Formula	Symmetry	Case	Theory	Mean coefficient of linear thermal expansion at room temperature [ppm/K]	Macroscopic Grüneisen parameter at room temperature	Isobaric heat capacity C_p at room temperature [J/(mol K)]	S_298.15 [J/(mol K)]	experiment
bcc elemental tantalum (Ta)	-	at 8 GPa	PBEsol	5.801	1.695	25.25	39.60	Ta (Im-3m) at ambient pressure: Grüneisen parameter 1.75 (293 K, from expansion), heat capacity 25.3 J/(mol K) (293 K), standard entropy 41.5 J/(mol K) (298 K); Ta (bcc, Im-3m) at ambient pressure: linear thermal expansion coefficient 6.6 10⁻⁶/K
rock-salt SrSe	Fm-3m	-	PBEsol	14.42	1.458	49.42	81.38	-